Within r²SCAN+rVV10, the (110) surface of GeI2Br2 (C2/c, #15) is found to have a surface energy of 0.11 J/m². The (010) surface of alpha-sodium vanadium trioxide was studied in r²SCAN+rVV10, where its surface energy equals 0.50 J/m². The (11-20) surface of Cd3Hg2SeTe4 (R3m) (9.1 Å film) was studied in r2SCAN, where its surface energy equals 0.21 J/m². The (100) surface of SnWO4 (I41/a) was studied in r2SCAN, where its surface energy equals 0.21 J/m².